Computed values

formula  space group  case  method  result
Tl2HgBe2F8  R-3m  -  r2SCAN+rVV10  density 7.21 g/cm³; energy above competing phases 0 meV/atom; cohesive energy 4.19 eV/atom
Ge4OS3  Pm  -2.4% uniaxial strain along [010], other dimensions held  DFT (LDA)  energy relative to the unstrained cell 4.188 meV/atom; uniaxial stress, positive in tension -3.188 GPa